Simulation summary

TaVSn in Imma; DFT-LDA; density of states within about 0.2 eV of the Fermi energy 0.809 states/eV per atom
HgBi2(10-10) in P-3m1, 7.8 Å thin film; r2SCAN+D3(BJ)+SOC (remark: doubtful); density of states within about 0.2 eV of the Fermi energy 0.477 states/eV per atom
Co3Pt2Si5 in C2/m; v2-sregTM; density of states within about 0.2 eV of the Fermi energy 0.423 states/eV per atom
Sc2MnCuSi4 in Amm2; r2SCAN meta-GGA; density of states within about 0.2 eV of the Fermi energy 0.459 states/eV per atom
ScRu2GeSi in I4mm; DFT (PBEsol); density of states within about 0.2 eV of the Fermi energy 0.594 states/eV per atom
Nb2NiBi in P2_1/m; AM05; density of states within about 0.2 eV of the Fermi energy 0.851 states/eV per atom
Zr2NbS3Te3 in P3m1; DFT-LDA; density of states within about 0.2 eV of the Fermi energy 0.555 states/eV per atom
Ti4AlC2Se in P-6m2, lattice fixed to that of Hf4AlC2Se; rSCAN; density of states within about 0.2 eV of the Fermi energy 0.327 states/eV per atom